DFT results

CuMoTeO₆ (P2₁2₁2, orthorhombic) was studied in r2SCAN+rVV10 (remark: without LO-TO splitting), where its top zone-centre optical mode equals 977 cm^-1.